[r2SCAN+D3(BJ)] delafossite AgAlO2 (R-3m): volume of the conventional unit cell (hexagonal axes) = 130.6 Å³, number of formula units Z = 3
[r²SCAN] rhombohedral CsSbO3 (R-3, no. 148): volume of the conventional unit cell (hexagonal axes) = 599.1 Å³, number of formula units Z = 6
[rMS-RPBEl] hexagonal MoRu4Nb (P-6m2, no. 187): volume of the conventional unit cell = 87.77 Å³, number of atoms in the cell = 6
[PET-OMAD-S (machine-learned potential)] tetragonal Tl2SbBi (I-42d, no. 122): volume of the conventional unit cell (16 atoms) = 611.2 Å³
[PBEsol] tetragonal Li2AuAsS4 (P-42m, no. 111): volume of the conventional unit cell (Z = 1) = 163.1 Å³
[r²SCAN] tetragonal NbTa2 (I4/mmm, no. 139): volume of the conventional unit cell = 108.2 Å³, number of atoms in the cell = 6
[PET-OMAD-S (machine-learned potential)] tetragonal Bi2GaAl (P4/mmm, no. 123): volume of the conventional unit cell = 99.27 Å³, number of formula units Z = 1
[r2SCAN+U] FeAuF6 (R-3): volume of the conventional unit cell (hexagonal axes, 24 atoms) = 322.8 Å³, volume per atom = 13.45 Å³
[r2SCANh] monoclinic Ta7V7MoO40Te (Cm, no. 8): volume of the conventional unit cell (112 atoms) = 1819 Å³
[r2SCAN+rVV10] trigonal HgAg5SbO6 (P-31c, no. 163): volume of the conventional unit cell (Z = 2) = 371.0 Å³
[r²SCAN] tetragonal YO2 (P4_2/mnm, no. 136): volume of the conventional unit cell = 94.03 Å³, number of atoms in the cell = 6
[r²SCAN] trigonal Ni2PaAcSi2 (P-3m1, no. 164): volume of the conventional unit cell = 118.8 Å³, number of atoms in the cell = 6
[PBEsol] LaCuNCl (R3m): volume of the conventional unit cell (hexagonal axes, Z = 3) = 269.8 Å³, volume per atom = 22.48 Å³
[r²SCAN] orthorhombic AlYO3 (Pnma, no. 62): volume of the conventional unit cell (Z = 4) = 203.6 Å³
[r²SCAN] tetragonal AlCuSi2As4 (I-4, no. 82): volume of the conventional unit cell (16 atoms) = 337.0 Å³
[PBEsol] rhombohedral Hg3MgS2Te2 (R3m, no. 160): volume of the conventional unit cell (hexagonal axes, 24 atoms) = 695.1 Å³